{"formula": "monoclinic C1 Ge3 Si6 Sn2", "sg": "C2, no. 5", "case": "-0.8% biaxial strain in the (001) plane", "xc": "GGA-PBEsol", "lowest optical phonon at the zone centre (negative if imaginary) [cm⁻¹]": 66.24}
{"formula": "rhombohedral Co1 Hf2 V3", "sg": "R-3m, no. 166", "xc": "MACE-MPA-0 (machine-learned potential)", "lowest optical phonon at the zone centre (negative if imaginary) [cm⁻¹]": 60.96}
{"formula": "hexagonal Cu3 Ni1", "sg": "P63/mmc, no. 194", "xc": "r²SCAN", "absorption of a small sphere in water (400 to 700 nm) [μm²/μm³]": 18, "absorption of a small sphere in water (700 to 1350 nm) [μm²/μm³]": 4.6}
{"formula": "hexagonal Cd (0001) on eulytite-type Bi4Ge3O12 (100)", "xc": "r2SCAN+rVV10", "shortest distance across [Å]": 2.17, "interface dipole [eV]": -1.25}
{"formula": "trigonal Al2 As2 In1 P1", "sg": "P3m1, no. 156", "case": "neutral Al vacancy defect (site 3 of 4), 48-atom cell, from the pure elements", "xc": "HSE", "remark": "doubtful: it includes the strain energy of another functional's geometry", "defect formation energy [eV]": 5.19}
{"formula": "beta-tantalum oxynitride", "case": "O vacancy defect", "xc": "r2SCAN with HSE06 band edges", "remark": "further charges may be stable", "emission width at 300 K (hole capture at charge +1) [eV]": 0.49}
{"formula": "hexagonal Au2 Ga3 Sc3", "sg": "P-62m, no. 189", "xc": "r²SCAN", "electrons per atom (filled shells, Ga 4p)": 2.4, "band centre from the Fermi level (filled shells, Ga 4p) [eV]": -2.79}
{"formula": "tetragonal Nb1 Si2 Ti1 Y2", "sg": "P-4m2, no. 115", "xc": "r²SCAN", "states at the Fermi level [per eV per atom]": 0.52}
{"formula": "tetragonal As2 Ga4 N1 Sb1", "sg": "I-4, no. 82", "xc": "GGA-PBEsol", "energy of formation [eV/atom]": -0.16}
{"formula": "tetragonal Hg1 Ru2 Y3", "sg": "P4/mmm, no. 123", "xc": "r²SCAN", "states at Fermi level with spin-orbit coupling [per eV per atom]": 0.53}
{"formula": "Rh2SiSb", "sg": "Pmc21", "xc": "r²SCAN", "field gradient Vzz (Si) [×10²¹ V/m²]": 5.99, "field gradient's asymmetry (Si)": 0.54, "field gradient Vzz (Sb) [×10²¹ V/m²]": -10.3, "field gradient's asymmetry (Sb)": 0.85, "quadrupole coupling size (Sb) [MHz]": 135, "highest NQR line (Sb) [MHz]": 36.5}
{"formula": "orthorhombic dicobalt carbide", "sg": "Pbcn, no. 60", "case": "on the lattice of Co2N", "xc": "r²SCAN", "mean distance to the nearest neighbour [Å]": 1.871, "mean distance from the C site to its 6 nearest neighbours [Å]": 1.885}
{"formula": "rhombohedral Mn1 V3 Zr2", "sg": "R-3m, no. 166", "xc": "PET-OMat-S (machine-learned potential)", "lowest optical phonon at the zone centre (negative if imaginary) [cm⁻¹]": 139.2}
{"formula": "monoclinic As1 Ge1 Te2 Y4", "sg": "P2/m, no. 10", "xc": "r2SCAN+rVV10", "unscreened plasma energy of free electrons [eV]": 3.48, "least unscreened plasma energy over polarisations [eV]": 3.15, "lowest plasmon [eV]": 0.99, "width of clear window above plasmon [eV]": 0.04, "sunlight absorbed by an opaque piece [%]": 64, "daylight through a 10 nm film [%]": 44}
{"formula": "tetragonal Al1 Fe3 Ti2", "sg": "P4/mmm, no. 123", "case": "+3% uniaxial strain along [001]", "xc": "WC", "volume [Å³/atom]": 12.4}
{"formula": "high-temperature LiTa3O8", "sg": "Pmma, no. 51", "xc": "HSE", "computed least direct gap [eV]": 4.46, "computed band gap with spin-orbit coupling [eV]": 3.86, "computed least direct gap with spin-orbit coupling [eV]": 4.42}
{"formula": "monoclinic As3 Sb1 Te6", "sg": "Cm, no. 8", "xc": "r2SCAN+rVV10", "bulk modulus [GPa]": 25}
{"formula": "rhombohedral Ca1 I8 Sr3", "sg": "R-3m, no. 166", "xc": "r2SCAN+rVV10", "energy of formation [eV/atom]": -1.91}
{"formula": "Au8Zn2Al", "sg": "C2/m", "case": "-1% biaxial strain in the (100) plane", "xc": "r²SCAN", "density of states within about 0.4 eV of the Fermi level [states/eV per atom]": 0.256, "energy relative to the unstrained cell [meV/atom]": 1.391, "mean in-plane stress, positive in tension [GPa]": -1.199}
{"formula": "monoclinic Br2 Cl6 Pu1 Tl3", "sg": "C2/m, no. 12", "xc": "r2SCAN+rVV10", "net moment [μB/atom]": 0.38}
{"formula": "monoclinic Mo1 Re1 Te6 Ti1", "sg": "Cm, no. 8", "xc": "PET-OMat-S (machine-learned potential)", "remark": "doubtful: it includes the strain energy of another functional's geometry", "energy of formation [eV/atom]": -0.27}
{"formula": "trigonal Br9 Rb3 Tl2", "sg": "P-3m1, no. 164", "xc": "r2SCAN+rVV10", "volume [Å³/atom]": 34.0}
{"formula": "rhombohedral Ca2 In1 Pt3", "sg": "R-3m, no. 166", "xc": "GGA-PBEsol", "bulk modulus [GPa]": 121}
{"formula": "NiAsF", "sg": "P21", "xc": "r²SCAN", "Neel temperature [K]": 360, "mean field temperature [K]": 556, "Curie Weiss temperature [K]": -87, "magnon bandwidth [meV]": 320, "fastest magnon speed [km/s]": 84}